We ran r2SCAN on Ru7Ti2 [Fmmm] and found that its DOS within ~0.2 eV of E_F is 1.204 states/eV per atom.